{"formula": "Lu2YLa3O9", "sg": "P3m1, no. 156", "xc": "GGA-PBEsol", "cell volume (15 atoms) [Å³]": 215.6}
{"formula": "Ti2FeN", "sg": "P63/mmc", "xc": "DFT-LDA", "remark": "doubtful", "unit cell volume [Å³]": 87.36, "number of formula units Z": 2}
{"formula": "LaSI", "sg": "Pmmn, no. 59", "xc": "r²SCAN+D4", "volume of the unit cell (Z = 2) [Å³]": 238.5}
{"formula": "NSOF7", "sg": "P1, no. 1", "xc": "rev-vdW-DF2", "unit cell volume [Å³]": 147.9, "number of formula units Z": 1, "volume per atom [Å³]": 14.79}
{"formula": "LaHI2", "sg": "Cmcm", "xc": "rVV10", "conventional cell volume (16 atoms) [Å³]": 482.8, "volume per atom [Å³]": 30.18}
{"formula": "ZnFe4Ta2Si", "sg": "P4/mmm, no. 123", "xc": "r²SCAN+rVV10", "volume of the conventional unit cell (Z = 1) [Å³]": 97.28}
{"formula": "TlWCl6", "sg": "F-43m, no. 216", "xc": "vdW-DF3-opt1", "unit cell volume [Å³]": 876.2, "number of atoms in the cell": 32, "volume per atom [Å³]": 27.38}
{"formula": "Al4CdMgO8", "sg": "F-43m, no. 216", "xc": "r²SCAN", "conventional cell volume [Å³]": 559.9, "number of atoms in the cell": 56, "volume per atom [Å³]": 9.999}
{"formula": "Zn2CdTeSe2", "sg": "Cc, no. 9", "xc": "r²SCAN+rVV10", "volume of the unit cell (Z = 4) [Å³]": 626.6, "volume per atom [Å³]": 26.11}
{"formula": "SnZn2Rh4Mg", "sg": "R-3m, no. 166", "xc": "r²SCAN", "unit cell volume (hexagonal axes) [Å³]": 346.8, "number of atoms in the cell": 24}
{"formula": "PdRuYLa", "sg": "F-43m, no. 216", "xc": "GGA-PBEsol", "unit-cell volume [Å³]": 338.3, "number of atoms in the cell": 16, "volume per atom [Å³]": 21.14}
{"formula": "Hf2Zr2O", "sg": "P-3m1", "xc": "HSE", "unit-cell volume [Å³]": 94.01, "number of atoms in the cell": 5}